r²SCAN gives Ti4Rh4As3P in Pm a volume of the unit cell (12 atoms) of 175.6 Å³.

HSE gives LiLaCoCu in C2 a conventional cell volume of 151.4 Å³, a number of atoms in the cell of 8 and a volume per atom of 18.92 Å³.

r²SCAN predicts that Zn3AlSe4 in P-43m has a volume of the conventional unit cell (Z = 1) of 191.2 Å³.

r2SCAN+rVV10 gives K2TeI4 in P4/mmm a unit cell volume (7 atoms) of 304.4 Å³.

r²SCAN predicts that CaLa2ZrO6 in P2_1/c has a unit cell volume of 292.0 Å³ and a number of formula units Z of 2.

GGA-PBEsol gives ordered Cd0.5Hg0.5Te in Pmc2_1 a conventional cell volume of 275.6 Å³ and a number of atoms in the cell of 8.

DFT-LDA gives lanthanum iodide in Fm-3m a unit cell volume of 509.2 Å³ and a number of atoms in the cell of 16.

r2SCAN+U+rVV10 predicts that Cs2MnGeBr6 in Fm-3m has a volume of the conventional unit cell (40 atoms) of 1288 Å³ and a volume per atom of 32.20 Å³.

r²SCAN predicts that Pd4PbSb3 in Imm2 has a unit cell volume of 335.4 Å³, a number of formula units Z of 2 and a volume per atom of 20.96 Å³.

r²SCAN gives LaAgCdSb2 in P3m1 a cell volume of 143.8 Å³ and a number of atoms in the cell of 5.

GGA-PBEsol gives Li2CdSiSeS2Te in P1 a conventional cell volume (8 atoms) of 184.2 Å³.

WC gives NbMo in R-3m a cell volume V (hexagonal axes, 6 atoms) of 101.0 Å³.